{"formula": "a-SiBCN (atomic ratio Si:B:C:N = 48:17:24:11, ρ = 2.307 g/cm³)", "xc": "r2SCAN+rVV10", "remark": "a learned potential made the glass", "isochoric specific heat capacity from harmonic phonons at 500 K [J/(g K)]": 1.03, "isochoric specific heat capacity from harmonic phonons at 600 K [J/(g K)]": 1.09}
{"formula": "amorphous Ta50Bi30Al12Nb8 oxide", "xc": "r2SCAN+rVV10", "remark": "a learned potential made the glass", "isochoric specific heat capacity from harmonic phonons at 100 K [J/(g K)]": 0.135, "isochoric specific heat capacity from harmonic phonons at 150 K [J/(g K)]": 0.192, "isochoric specific heat capacity from harmonic phonons at 200 K [J/(g K)]": 0.236, "isochoric specific heat capacity from harmonic phonons at 250 K [J/(g K)]": 0.269, "isochoric specific heat capacity from harmonic phonons at 300 K [J/(g K)]": 0.294, "isochoric specific heat capacity from harmonic phonons at 400 K [J/(g K)]": 0.326}
{"formula": "a-TaGaTiNbOx (Ta:Ga:Ti:Nb = 58:19:16:7)", "xc": "r2SCAN+rVV10", "remark": "a learned potential made the glass", "isochoric specific heat capacity from harmonic phonons at 100 K [J/(g K)]": 0.149, "isochoric specific heat capacity from harmonic phonons at 150 K [J/(g K)]": 0.221, "isochoric specific heat capacity from harmonic phonons at 200 K [J/(g K)]": 0.277, "isochoric specific heat capacity from harmonic phonons at 250 K [J/(g K)]": 0.320, "isochoric specific heat capacity from harmonic phonons at 300 K [J/(g K)]": 0.352, "isochoric specific heat capacity from harmonic phonons at 400 K [J/(g K)]": 0.395}
{"formula": "a-HfZrYOx (Hf:Zr:Y = 61:32:7)", "xc": "r2SCAN+rVV10", "remark": "a learned potential made the glass", "isochoric specific heat capacity from harmonic phonons at 500 K [J/(g K)]": 0.377, "isochoric specific heat capacity from harmonic phonons at 600 K [J/(g K)]": 0.389}
{"formula": "a-GeSbTe (atomic ratio Ge:Sb:Te = 8.3:33.3:58.3)", "xc": "r2SCAN+rVV10", "remark": "a learned potential made the glass", "isochoric specific heat capacity from harmonic phonons at 500 K [J/(g K)]": 0.204, "isochoric specific heat capacity from harmonic phonons at 600 K [J/(g K)]": 0.205}
{"formula": "amorphous aluminum hafnium silicon oxide (Hf/(Al+Hf+Si) = 0.15, Si/(Al+Hf+Si) = 0.09)", "xc": "r2SCAN+rVV10", "remark": "a learned potential made the glass", "isochoric specific heat capacity from harmonic phonons at 500 K [J/(g K)]": 0.721, "isochoric specific heat capacity from harmonic phonons at 600 K [J/(g K)]": 0.759}
{"formula": "a-Ag–P–Te–Se (13 at.% Ag, 9 at.% P, 73 at.% Te and 5 at.% Se)", "xc": "r2SCAN+rVV10", "remark": "a learned potential made the glass", "isochoric specific heat capacity from harmonic phonons at 500 K [J/(g K)]": 0.217, "isochoric specific heat capacity from harmonic phonons at 600 K [J/(g K)]": 0.217}
{"formula": "amorphous Al73Si22Ba5 oxide", "xc": "r2SCAN+rVV10", "remark": "a learned potential made the glass", "isochoric specific heat capacity from harmonic phonons at 500 K [J/(g K)]": 0.908, "isochoric specific heat capacity from harmonic phonons at 600 K [J/(g K)]": 0.959}
{"formula": "amorphous germanium lead oxide (Pb/(Ge+Pb) = 0.22)", "xc": "r2SCAN+rVV10", "remark": "a learned potential made the glass", "isochoric specific heat capacity from harmonic phonons at 500 K [J/(g K)]": 0.461, "isochoric specific heat capacity from harmonic phonons at 600 K [J/(g K)]": 0.479}
{"formula": "a-Ge–Sb–Se–S (10 at.% Ge, 28 at.% Sb, 42 at.% Se and 20 at.% S)", "xc": "r2SCAN+rVV10", "remark": "a learned potential made the glass", "isochoric specific heat capacity from harmonic phonons at 500 K [J/(g K)]": 0.302, "isochoric specific heat capacity from harmonic phonons at 600 K [J/(g K)]": 0.304}
{"formula": "amorphous tin gallium oxide (Ga/(Sn+Ga) = 0.21)", "xc": "r2SCAN+rVV10", "remark": "a learned potential made the glass", "isochoric specific heat capacity from harmonic phonons at 500 K [J/(g K)]": 0.463, "isochoric specific heat capacity from harmonic phonons at 600 K [J/(g K)]": 0.479}
{"formula": "a-SiB (atomic ratio Si:B = 42:58, ρ = 2.279 g/cm³)", "xc": "r2SCAN+rVV10", "remark": "a learned potential made the glass", "isochoric specific heat capacity from harmonic phonons at 500 K [J/(g K)]": 1.15, "isochoric specific heat capacity from harmonic phonons at 600 K [J/(g K)]": 1.21}
{"formula": "a-Si0.822N0.178:H (27 at.% H, ρ = 1.966 g/cm³)", "xc": "r2SCAN+rVV10", "remark": "a learned potential made the glass", "isochoric specific heat capacity from harmonic phonons at 100 K [J/(g K)]": 0.307, "isochoric specific heat capacity from harmonic phonons at 150 K [J/(g K)]": 0.486, "isochoric specific heat capacity from harmonic phonons at 200 K [J/(g K)]": 0.633, "isochoric specific heat capacity from harmonic phonons at 250 K [J/(g K)]": 0.747, "isochoric specific heat capacity from harmonic phonons at 300 K [J/(g K)]": 0.835, "isochoric specific heat capacity from harmonic phonons at 400 K [J/(g K)]": 0.957}
{"formula": "a-As–Te–Se (13 at.% As, 63 at.% Te and 24 at.% Se)", "xc": "r2SCAN+rVV10", "remark": "a learned potential made the glass", "isochoric specific heat capacity from harmonic phonons at 500 K [J/(g K)]": 0.226, "isochoric specific heat capacity from harmonic phonons at 600 K [J/(g K)]": 0.227}
{"formula": "a-Ge–As–Te–Se (15 at.% Ge, 10 at.% As, 46 at.% Te and 29 at.% Se)", "xc": "r2SCAN+rVV10", "remark": "a learned potential made the glass", "isochoric specific heat capacity from harmonic phonons at 500 K [J/(g K)]": 0.246, "isochoric specific heat capacity from harmonic phonons at 600 K [J/(g K)]": 0.247}
{"formula": "amorphous Co45B27Y18Fe10", "xc": "r²SCAN", "remark": "a learned potential made the glass", "isochoric specific heat capacity from harmonic phonons at 100 K [J/(g K)]": 0.223, "isochoric specific heat capacity from harmonic phonons at 150 K [J/(g K)]": 0.306, "isochoric specific heat capacity from harmonic phonons at 200 K [J/(g K)]": 0.358, "isochoric specific heat capacity from harmonic phonons at 250 K [J/(g K)]": 0.392, "isochoric specific heat capacity from harmonic phonons at 300 K [J/(g K)]": 0.416, "isochoric specific heat capacity from harmonic phonons at 400 K [J/(g K)]": 0.443}